{"compound": "PbSnO3", "space_group": "R3c", "method": "PBE", "mass density [g/cm^3]": 8.76, "signed distance to the hull of all other phases (positive above) [meV per atom]": 74, "cohesive energy [eV/atom]": 4.46, "observed": "PbSnO3 (phase not stated): density = 8.1 g/cm³"}
{"compound": "triclinic Mn3CrO6", "space_group": "P1, no. 1", "method": "r²SCAN+U", "mass density [g/cm^3]": 5.07, "signed distance to the hull of all other phases (positive above) [meV per atom]": 72, "DOS(EF) [per eV per atom]": 0.09}